{"formula": "cubic rhenium(VI) oxide", "sg": "#221", "case": "-2.25% uniaxial strain along [110]", "xc": "PET-OMAD-S (machine-learned potential)", "lowest optical phonon at the zone centre (negative if imaginary) [cm⁻¹]": 341.1}
{"formula": "Ni8GeSi7", "sg": "Pm", "xc": "PBE", "lowest optical phonon at the zone centre (negative if imaginary) [cm⁻¹]": 97.13}
{"formula": "AlInNSb", "sg": "#160", "xc": "r2SCAN", "lowest optical phonon at the zone centre (negative if imaginary) [cm⁻¹]": 69.48}
{"formula": "AgBiCl4", "sg": "C2/m", "xc": "SevenNet-l3i5+D3(BJ) (machine-learned potential)", "lowest optical phonon at the zone centre (negative if imaginary) [cm⁻¹]": 23.79}